Calculated properties

In3GaP2As2 [R3m] / vdW-DF-C09 / unit cell volume (hexagonal axes) 1255 Å³ / number of formula units Z 6
Ag5Sn [R32] / hybrid DFT (HSE06) / unit cell volume (hexagonal axes, 18 atoms) 334.6 Å³
monoclinic CrF6Mn2 [P2_1] / r2SCAN+rVV10 / unit cell volume (18 atoms) 230.0 Å³ / volume per atom 12.78 Å³
tetragonal HfO4V [P-42_1m] / mBEEF / unit cell volume 132.9 Å³ / number of atoms in the cell 12 / volume per atom 11.08 Å³
3R-CaGe2 [R-3m] / DFT (r2SCAN) / unit cell volume (hexagonal axes) 215.7 Å³ / number of atoms in the cell 9
tetragonal Au2GeHgTe4 [I-42m] / DFT (r2SCAN) / unit cell volume 506.9 Å³ / number of formula units Z 2
rutile GeO2 [P42/mnm] / DFT (LDA) / unit cell volume 55.41 Å³ / number of formula units Z 2 / volume per atom 9.235 Å³
chalcopyrite ZnGeP2 [I-42d] / DFT (r2SCAN) / unit cell volume (Z = 4) 318.2 Å³ / volume per atom 19.89 Å³
monoclinic CdMg3O6Zn2 [Pm] / DFT-PBEsol / unit cell volume 150.5 Å³ / number of atoms in the cell 12 / volume per atom 12.54 Å³
monoclinic Li2MgO4Pd [P2/m] / DFT (r2SCAN) / unit cell volume (8 atoms) 73.28 Å³
BaSbO2(OH)3 [P-1] / r2SCAN+rVV10 / unit cell volume 219.0 Å³ / number of formula units Z 2 / volume per atom 10.95 Å³
rhombohedral Ce3O6V [R-3] / r2SCAN+U / unit cell volume (hexagonal axes, Z = 6) 907.8 Å³
orthorhombic Ag2CaS4Si [I222] / TM / unit cell volume (Z = 2) 329.4 Å³
chalcopyrite N2NaP [I-42d] / PET-OMAD-S (machine-learned potential) / unit cell volume (Z = 4) 173.3 Å³
triclinic Bi3O7Sb [P-1] / DFT (r2SCAN) / unit cell volume (22 atoms) 330.4 Å³ / volume per atom 15.02 Å³
orthorhombic AuCu2KO2 [Imm2] / DFT-PBE / unit cell volume 236.3 Å³ / number of formula units Z 2 / volume per atom 19.69 Å³
tetragonal Au2Ta [I4/mmm] / MACE-MPA-0 (machine-learned potential) / unit cell volume (6 atoms) 104.4 Å³
B2 ErZn [Pm-3m] / DFT-PBEsol / unit cell volume (Z = 1) 43.10 Å³
tetragonal Hg3MgTe4 [I-42m] / r2SCAN+rVV10 / unit cell volume 549.9 Å³ / number of formula units Z 2
monoclinic MnO4Ti [C2/m] / r2SCAN+U / unit cell volume 290.2 Å³ / number of atoms in the cell 24
tetragonal Au2O4Sr [I4_1/a] / r2SCAN+rVV10 / unit cell volume 387.0 Å³ / number of atoms in the cell 28 / volume per atom 13.82 Å³
HfTiCoRh [F-43m] / DFT (r2SCAN) / unit cell volume (16 atoms) 247.8 Å³ / volume per atom 15.49 Å³
monoclinic Al4Co4NbTaTi2 [Cm] / DFT (r2SCAN) / unit cell volume 330.6 Å³ / number of formula units Z 2
orthorhombic CHf3N3Nb [Amm2] / DFT-PBEsol / unit cell volume (Z = 2) 182.2 Å³
In2Al2Se3S [Cm] / DFT (r2SCAN) / unit cell volume 456.2 Å³ / number of formula units Z 2
orthorhombic Fe5NiPdPt [Amm2] / DFT-PBEsol / unit cell volume (16 atoms) 195.5 Å³
Mg4GeTeSe4 [I4/m] / DFT-PBEsol / unit cell volume 432.9 Å³ / number of atoms in the cell 20 / volume per atom 21.64 Å³
cubic Hf3N4 [I-43d] / DFT (r2SCAN) / unit cell volume 300.2 Å³ / number of formula units Z 4
orthorhombic LaPt2Sc [Amm2] / hybrid DFT (HSE06) / unit cell volume 175.8 Å³ / number of atoms in the cell 8
monoclinic Cl2H4MnO2 [C2/m] / rev-vdW-DF2 (remark: not the ground state) / unit cell volume (18 atoms) 227.7 Å³
monoclinic GeTe6Ti [C2/m] / r2SCAN+rVV10 / unit cell volume (Z = 4) 953.0 Å³ / volume per atom 29.78 Å³
tetragonal Li2Nb2O7Pb [I4/mmm] / DFT (LDA) / unit cell volume (Z = 2) 274.3 Å³